Calculated properties

According to r2SCAN+rVV10, AgCdVO4 [Pnma] has a unit cell volume of 369.3 Å³, a number of atoms in the cell of 28 and a volume per atom of 13.19 Å³.

According to r2SCAN+rVV10, Y2SrK2Se5 [P2/m] has a unit-cell volume (20 atoms) of 581.8 Å³ and a volume per atom of 29.09 Å³.

At the DFT (r2SCAN) level, AlGa2As3 [P3m1] shows a volume of the conventional unit cell (Z = 1) of 136.8 Å³ and a volume per atom of 22.80 Å³.

At the rev-vdW-DF2 level, Sn2CdHgSb4 [I-4] shows a volume of the unit cell of 585.9 Å³ and a number of formula units Z of 2.

According to DFT (PBEsol), Nb2Ba3O7 [I4/mmm] has a unit cell volume (Z = 2) of 354.7 Å³.

At the hybrid DFT (HSE06) level, Rb4Pt2S2TeSe [Cm] shows a unit cell volume of 594.4 Å³ and a number of formula units Z of 2.

At the r2SCAN+rVV10 level, ScSbF6 [C2] shows a cell volume of 1027 Å³ and a number of atoms in the cell of 64.

According to DFT (PBEsol), Ga2In2AlAs5 [Cm] has a unit-cell volume of 495.1 Å³ and a number of formula units Z of 2.

At the LAK level, IrO2 [P42/mnm] shows a unit cell volume (6 atoms) of 66.32 Å³.

At the rigid-ion Morse (force field) level, Zr2TiSiO8 [Imm2] shows a unit cell volume (24 atoms) of 269.0 Å³ and a volume per atom of 11.21 Å³.

At the DFT (r2SCAN) level, RbBrCl2 [Pa-3] shows a cell volume V of 543.8 Å³ and a number of atoms in the cell of 16.

According to r2SCAN+rVV10, NpLi2KBr6 [R3] has a unit cell volume (hexagonal axes, 30 atoms) of 878.4 Å³.

According to r2SCAN+rVV10, TmH2Br [R-3m] has a unit cell volume (hexagonal axes, Z = 6) of 354.5 Å³.

At the DFT (r2SCAN) level, In2Pd4SnSbBi2 [Cm] shows a unit-cell volume (Z = 2) of 453.4 Å³.

At the HSE12 level, ZnAg [Fd-3m] shows a unit cell volume (Z = 16) of 520.4 Å³.

At the PET-OMat-S (machine-learned potential) level, B4PSb3 [Amm2] shows a unit cell volume (16 atoms) of 265.7 Å³.

According to PET-OMAD-S (machine-learned potential), Li9Ge4 [P63/mmc] has a cell volume (Z = 2) of 395.8 Å³.

At the MACE-MPA-0 (machine-learned potential) level, SnBa4SiSe8 [Pm] shows a volume of the conventional unit cell of 463.5 Å³ and a number of atoms in the cell of 14.

According to r2SCAN+rVV10, Ga2ScCl4F [P4/mmm] has a unit-cell volume (8 atoms) of 197.7 Å³.

According to SevenNet-l3i5 (machine-learned potential), Ta2PbSrO6 [Fm-3m] has a cell volume V (Z = 4) of 544.1 Å³.

According to hybrid DFT (HSE06), AuIn2 [Fm-3m] has a unit-cell volume (Z = 4) of 285.4 Å³.

At the PET-OMat-S (machine-learned potential) level, Pt7Ti [I4/mmm] shows a cell volume V (Z = 2) of 247.7 Å³.

According to DFT (r2SCAN), SnZn4CsSb2 [P4/mmm] has a unit cell volume (Z = 1) of 217.4 Å³.

According to DFT (r2SCAN), Cd4Pt4La3 [Immm] has a volume of the unit cell (Z = 2) of 510.3 Å³.